- monoclinic LiMnI3 (space group #12): r2SCAN+rVV10 volume of the unit cell (Z = 4) 702.8 Å³